Computed values

- Ni₂O₅P [I4₁/amd, #141]: DFT-r2SCAN total magnetic moment per formula unit 0.00 μB
- PbDy2Te4 [P2/m]: DFT-r2SCAN (remark: 4f moments left out) magnetic moment per formula unit 0.00 μB
- In4SnSe2S6 [Pmma]: r2SCAN+rVV10 total magnetic moment per formula unit 0.00 μB
- K2Fe3O4 [C2/c]: PBE+U net moment per formula unit 0.00 μB
- CuNRa [P4₂/mmc, #131]: r2SCAN+rVV10 total spin moment per formula unit 0.00 μB
- Ca₂Fe₃O₅ [C2/m, #12]: PBE+U magnetic moment 0.00 μB per formula unit
- BiGd₄S₄Sb [P4/mmm, #123]: DFT-PBEsol (remark: another spin order may be lower) total spin moment 27.71 μB/formula unit
- InAsSe3 [Fdd2]: r2SCAN+rVV10 total magnetic moment 0.00 μB per formula unit
- CdCsSSbTe₂ [Cmc2₁, #36]: r2SCAN+rVV10 magnetic moment 0.00 μB/formula unit
- CoGa₂GeNi₂ [Cmcm, #63]: DFT-r2SCAN net magnetisation 0.00 μB per formula unit
- Ag16Cd8PtGe7S32 [P1]: r2SCANh magnetic moment 0.00 μB/formula unit
- hexagonal MnSb: DFT-PBEsol net magnetisation 2.87 μB per formula unit
- Ba₂Co₂Zn [R-3m, #166]: r2SCAN+rVV10 (remark: another spin order may be lower) total magnetic moment per formula unit 3.74 μB
- Br₆CrLiRb₂ [P-3m1, #164]: HISS (remark: other calculations of this phase find no net moment) magnetic moment per formula unit 3.0 μB
- PdTh₂ [I4/mcm, #140]: DFT-r2SCAN total magnetic moment 0.00 μB per formula unit
- BrClFe [P4/nmm, #129]: SCAN (remark: another spin order may be lower) total magnetic moment 4.00 μB per formula unit
- CuKPRb [Pnma, #62]: r2SCAN+rVV10 total magnetic moment 0.00 μB/formula unit
- Ge₃Hf₃Zr₂ [Cmcm, #63]: DFT-r2SCAN total magnetic moment per formula unit 0.00 μB
- Sc5VC4F4 [P3m1]: r2SCAN+rVV10 total spin moment 0.00 μB per formula unit
- Pt₂S₆SeTeV₂ [Cm, #8]: DFT-HSE06 (remark: another spin order may be lower) magnetic moment 2.55 μB per formula unit
- BaF₆Ru [R-3m, #166]: DFT-PBEsol (remark: other calculations of this phase find no net moment) total magnetic moment 2.0 μB/formula unit
- Be₄SeTe₃ [I-42m, #121]: r2SCAN+rVV10 total magnetic moment 0.00 μB per formula unit
- Al₂Br₈Cu [C2/m, #12]: r2SCAN+rVV10 net magnetic moment 0.00 μB per formula unit
- ZrRu3B [Pm-3m]: DFT-r2SCAN magnetic moment 0.00 μB per formula unit